| crystal | space group | theory | remark | result |
|---|---|---|---|---|
| HfTiRh2Bi2 | Pm | r²SCAN | - | volume of the unit cell 502.1 Å³; number of formula units Z 4; volume per atom 20.92 Å³ |
| NiRu | R-3m | PBEsol | - | volume of the unit cell (hexagonal axes, Z = 6) 145.1 Å³ |
| La6Au2N | P21/c | r²SCAN | - | cell volume V 535.5 Å³; number of formula units Z 2; volume per atom 29.75 Å³ |
| Ga8TeSe7 | P3m1 | rVV10 | - | volume of the unit cell (16 atoms) 423.3 Å³ |
| Mg2HfTiO6 | P4/mmm | PBEsol | - | volume of the conventional unit cell (10 atoms) 121.5 Å³ |
| Be₆NiZn | R-3m | PBEsol | - | unit-cell volume (hexagonal axes) 210.8 Å³; number of formula units Z 3; volume per atom 8.784 Å³ |
| Sc₂SnS₄ | Cmcm | r²SCAN | - | volume of the conventional unit cell (28 atoms) 601.4 Å³ |
| CdGeS | Imm2 | r²SCAN+rVV10 | - | conventional cell volume 871.6 Å³; number of formula units Z 12 |
| InBeAs | P6₃/mmc | revPBE | - | unit-cell volume 129.3 Å³; number of atoms in the cell 6 |
| MgTe | P63/mmc | PET-OMAD-S (machine-learned potential) | - | cell volume V 125.2 Å³; number of formula units Z 2; volume per atom 31.30 Å³ |
| Pb₃Mg₂Se₂Te₃ | Immm | PBEsol | - | unit cell volume (20 atoms) 571.7 Å³ |
| Ti3Ta3Al2C4 | P3m1 | SevenNet-l3i5 (machine-learned potential) | - | unit cell volume (Z = 1) 157.7 Å³ |
| FrFe(SeO₄)₂ | R-3 | r²SCAN+U | - | unit cell volume (hexagonal axes) 616.7 Å³; number of formula units Z 3; volume per atom 17.13 Å³ |
| Heusler HoPd₂Pb | - | r²SCAN | - | cell volume V (16 atoms) 315.4 Å³ |
| Se (elemental selenium) | P3₁21 | PBEsol+D3(BJ) | - | cell volume (3 atoms) 66.45 Å³; volume per atom 22.15 Å³ |
| Ni₈PdAu₃ | P-6m2 | EAM (force field) | - | unit cell volume 157.5 Å³; number of formula units Z 1 |
| LiZrPdIn | F-43m | BLYP+SOC | - | unit cell volume (16 atoms) 293.6 Å³; volume per atom 18.35 Å³ |
| BaF₂ (barium difluoride) | P-62m | r²SCAN | - | volume of the unit cell (Z = 3) 159.8 Å³; volume per atom 17.76 Å³ |
| NbWTi₂O₈ | Immm | MACE-MPA-0 (machine-learned potential) | doubtful: it relaxed to a cell whose proportions differ from the given one's by over 8% | volume of the unit cell 279.6 Å³; number of formula units Z 2; volume per atom 11.65 Å³ |
| SnGePb14 | P-42m | PET-OMat-S (machine-learned potential) | - | conventional cell volume 667.0 Å³; number of atoms in the cell 16 |
| AuNiO₂ | R-3m | PBEsol | - | cell volume (hexagonal axes, Z = 3) 133.8 Å³; volume per atom 11.15 Å³ |
| RuCoNi₂Si₈ | P4mm | PBE | - | cell volume (Z = 1) 163.6 Å³ |
| PbSi₇ | Cmm2 | r²SCAN | - | unit cell volume 373.9 Å³; number of atoms in the cell 16 |
| Ir5Co3 | P4/mmm | HSE06 | - | conventional cell volume (8 atoms) 108.7 Å³; volume per atom 13.59 Å³ |